First-principles data

[DFT (r2SCAN)] triclinic Y4Zr3O12 (P-1, triclinic): energy above hull = 7 meV/atom, cohesive energy = 7.40 eV/atom, density = 5.45 g/cm³